First-principles data

Ti3InN4 [Pm-3m, #221] / GGA-PBE (remark: doubtful: it includes the strain energy of another functional's geometry) / alloy formation enthalpy from the Fm-3m parent compounds TiN and InN 262.8 meV per atom
TiInN2 [P4/mmm, #123] / GGA-PBE (remark: doubtful: it includes the strain energy of another functional's geometry) / alloy formation enthalpy from the Fm-3m parent compounds TiN and InN 329.6 meV per atom